{"formula": "AgSb₂Te₃", "sg": "Immm", "xc": "r2SCAN+rVV10", "states at the Fermi level [per eV per atom]": 0.41}
{"formula": "KTa₅₀Te₁₀ (potassium tantalum telluride)", "sg": "I4/m", "xc": "DFT (r2SCAN)", "formation energy [eV per atom]": -0.13}
{"formula": "La₄Fe₃IrSi₄ (lanthanum iron iridium silicide)", "sg": "P4̄m2", "xc": "DFT (r2SCAN)", "log moment slope with log volume": 0.13}
{"formula": "BeZrTe", "sg": "Cmmm", "xc": "r2SCAN+rVV10", "field gradient Vzz (Be) [×10²¹ V/m²]": 0.25, "field gradient's asymmetry (Be)": 0.52, "quadrupole coupling size (Be) [MHz]": 0.325, "highest NQR line (Be) [MHz]": 0.170, "field gradient Vzz (Zr) [×10²¹ V/m²]": 1.06, "field gradient's asymmetry (Zr)": 0.87}